DFT results

TiO2(110) (P4_2/mnm) with a Si(111) overlayer by r2SCAN+rVV10 with HSE06 band edges → valence offset (film less substrate) 2.83 eV, conduction offset (film less substrate) 0.569 eV; vs observed: the interface of Si with TiO2 (amorphous): conduction band offset 0.1 eV (TiO2's edge is the higher, film); the interface of Si with TiO2 (anatase): valence band offset 1 eV (Si's edge is the higher, film, amorphous interfacial layer present, temperature-dependent leakage current)
I-42d AgGaTe2(101) on Cmcm CaSO4(001), fit 2 by r2SCAN+rVV10 with HSE06 band edges → valence offset (film less substrate) 3.50 eV, conduction offset (film less substrate) -3.66 eV